First-principles data

- Li5URh6 (Cmmm): r2SCAN meta-GGA energy above the ground-state hull 14 meV atom⁻¹, cohesive energy 4.17 eV atom⁻¹, DOS(E_F) 0.47 per eV per atom, unrenormalised electronic heat capacity coefficient 13.3 mJ/(mol K²), volumetric mass density 9.24 g/cm³, formation enthalpy with spin-orbit coupling -0.355 eV atom⁻¹
- AgTe2Se (R3m): r2SCAN+rVV10 energy above the ground-state hull 98 meV atom⁻¹, cohesive energy 2.68 eV atom⁻¹, DOS(E_F) 0.66 per eV per atom, unrenormalised electronic heat capacity coefficient 6.20 mJ/(mol K²), volumetric mass density 7.21 g/cm³, formation enthalpy with spin-orbit coupling 0.041 eV atom⁻¹
- NbPd9Ga2 (P4/mmm): r2SCAN meta-GGA energy above the ground-state hull 8 meV atom⁻¹, cohesive energy 4.58 eV atom⁻¹, DOS(E_F) 0.38 per eV per atom, unrenormalised electronic heat capacity coefficient 10.6 mJ/(mol K²), volumetric mass density 11.07 g/cm³
- Mg5Pt6In (Immm): r2SCAN meta-GGA energy above the ground-state hull 0.0 meV atom⁻¹, cohesive energy 4.62 eV atom⁻¹, DOS(E_F) 0.19 per eV per atom, unrenormalised electronic heat capacity coefficient 5.5 mJ/(mol K²), volumetric mass density 12.31 g/cm³, formation enthalpy with spin-orbit coupling -0.827 eV atom⁻¹
- Fe4Rh3Pd2 (C2/m): r2SCAN meta-GGA energy above the ground-state hull 104 meV atom⁻¹, cohesive energy 4.90 eV atom⁻¹, DOS(E_F) 0.66 per eV per atom, unrenormalised electronic heat capacity coefficient 13.86 mJ/(mol K²), volumetric mass density 10.03 g/cm³
- Hf4NiCu (P4/mmm): r2SCAN meta-GGA energy above the ground-state hull 26 meV atom⁻¹, cohesive energy 5.88 eV atom⁻¹, DOS(E_F) 0.62 per eV per atom, unrenormalised electronic heat capacity coefficient 8.82 mJ/(mol K²), volumetric mass density 12.76 g/cm³, binding energy per atom relative to free atoms (SOC included) 5.64 eV atom⁻¹
- Mg3Au4In4 (Immm): r2SCAN meta-GGA energy above the ground-state hull 87 meV atom⁻¹, cohesive energy 2.95 eV atom⁻¹, DOS(E_F) 0.34 per eV per atom, unrenormalised electronic heat capacity coefficient 8.8 mJ/(mol K²), volumetric mass density 9.64 g/cm³, formation enthalpy with spin-orbit coupling -0.376 eV atom⁻¹
- La3FeBi (Amm2): r2SCAN+rVV10 energy above the ground-state hull 126 meV atom⁻¹, cohesive energy 4.46 eV atom⁻¹, DOS(E_F) 0.64 per eV per atom, unrenormalised electronic heat capacity coefficient 7.55 mJ/(mol K²), volumetric mass density 7.56 g/cm³, formation enthalpy with spin-orbit coupling -0.422 eV atom⁻¹
- Sr2NiPt3Ga4 (P-4m2): r2SCAN meta-GGA energy above the ground-state hull 12 meV atom⁻¹, cohesive energy 4.48 eV atom⁻¹, DOS(E_F) 0.51 per eV per atom, unrenormalised electronic heat capacity coefficient 12.0 mJ/(mol K²), volumetric mass density 9.44 g/cm³, formation enthalpy with spin-orbit coupling -0.795 eV atom⁻¹
- EuCuOTe (P4/nmm): r2SCAN meta-GGA energy above the ground-state hull 0.0 meV atom⁻¹, cohesive energy 4.54 eV atom⁻¹, DOS(E_F) 0.94 per eV per atom, unrenormalised electronic heat capacity coefficient 8.92 mJ/(mol K²), volumetric mass density 7.37 g/cm³, formation enthalpy with spin-orbit coupling -1.752 eV atom⁻¹
- La15Ge9O (P6_3mc): r2SCAN meta-GGA energy above the ground-state hull 33 meV atom⁻¹, cohesive energy 4.90 eV atom⁻¹, DOS(E_F) 0.58 per eV per atom, unrenormalised electronic heat capacity coefficient 34.0 mJ/(mol K²), volumetric mass density 6.27 g/cm³
- La5CoAg (C2/c): r2SCAN meta-GGA energy above the ground-state hull 82 meV atom⁻¹, cohesive energy 3.92 eV atom⁻¹, DOS(E_F) 0.89 per eV per atom, unrenormalised electronic heat capacity coefficient 14.70 mJ/(mol K²), volumetric mass density 6.71 g/cm³
- Ba4Pt3Ag (Pmm2): r2SCAN meta-GGA energy above the ground-state hull 31 meV atom⁻¹, cohesive energy 4.22 eV atom⁻¹, DOS(E_F) 0.31 per eV per atom, unrenormalised electronic heat capacity coefficient 5.84 mJ/(mol K²), volumetric mass density 8.34 g/cm³, formation enthalpy with spin-orbit coupling -0.666 eV atom⁻¹
- AgIrO4 (P-1): r2SCAN meta-GGA energy above the ground-state hull 93 meV atom⁻¹, cohesive energy 4.02 eV atom⁻¹, DOS(E_F) 0.28 per eV per atom, unrenormalised electronic heat capacity coefficient 3.90 mJ/(mol K²), volumetric mass density 8.03 g/cm³, formation enthalpy with spin-orbit coupling -0.478 eV atom⁻¹
- SrFe2PN (Cmcm): r2SCAN meta-GGA energy above the ground-state hull 45 meV atom⁻¹, cohesive energy 4.56 eV atom⁻¹, DOS(E_F) 0.13 per eV per atom, unrenormalised electronic heat capacity coefficient 1.50 mJ/(mol K²), volumetric mass density 5.60 g/cm³
- Y3PtGa3Ge2 (P-62m): r2SCAN meta-GGA energy above the ground-state hull 12 meV atom⁻¹, cohesive energy 4.72 eV atom⁻¹, DOS(E_F) 0.38 per eV per atom, unrenormalised electronic heat capacity coefficient 8.01 mJ/(mol K²), volumetric mass density 7.59 g/cm³, formation enthalpy with spin-orbit coupling -0.904 eV atom⁻¹